Calculated properties

[vdW-DF2] monoclinic Pt1 S2 Se2 Sn1 (C2/m): conventional cell volume = 304.4 Å³, number of formula units Z = 2
[r2SCAN] monoclinic O5 Sc2 Zr1 (Cc): conventional cell volume = 397.8 Å³, number of formula units Z = 4, volume per atom = 12.43 Å³
[LDA] hexagonal Bi1 Br1 Ca2 (P-6m2): conventional cell volume (4 atoms) = 122.5 Å³
[r2SCAN] Ba2Bi2LiAgS2Se4 (Amm2): conventional cell volume = 640.3 Å³, number of atoms in the cell = 24
[PBEsol] rhombohedral Al4 Ir2 Mn1 (R-3m): conventional cell volume (hexagonal axes) = 308.6 Å³, number of formula units Z = 3
[MACE-MPA-0 (machine-learned potential)] WCo3 (Pmmm): conventional cell volume (Z = 1) = 47.64 Å³, volume per atom = 11.91 Å³
[GFN1-xTB (tight binding)] zinc-blende Si0.5Ge0.5: conventional cell volume (8 atoms) = 185.1 Å³
[HSEsol] RbKS (Pnma): conventional cell volume (Z = 4) = 376.9 Å³
[rev-vdW-DF2] triclinic ordered WS1.5Te0.25Se0.25 (P1): conventional cell volume = 232.1 Å³, number of atoms in the cell = 12, volume per atom = 19.34 Å³
[PBE+D3] rhombohedral diarsenic triselenide (As2Se3) (R-3m): conventional cell volume (hexagonal axes) = 352.8 Å³, number of formula units Z = 3, volume per atom = 23.52 Å³
[SOGGA] rhombohedral Cu5 Sn1 (R32): conventional cell volume (hexagonal axes) = 231.0 Å³, number of atoms in the cell = 18
[r2SCAN] monoclinic Co3 Fe1 Si2 (C2/m) (remark: doubtful): conventional cell volume = 130.2 Å³, number of formula units Z = 2
[r2SCAN] trigonal rubidium hexafluoroplumbate(IV) (Rb2PbF6) (P31c): conventional cell volume (Z = 2) = 326.9 Å³, volume per atom = 18.16 Å³
[LDA] tetragonal Cd2 Zn1 Zr2 (I4/mmm): conventional cell volume = 188.0 Å³, number of formula units Z = 2
[r²SCAN+rVV10] CaMg5Sb4 (P-3m1): conventional cell volume (Z = 1) = 270.2 Å³
[vdW-DF-cx] Mn2FeSn (P4/mmm): conventional cell volume (4 atoms) = 53.40 Å³, volume per atom = 13.35 Å³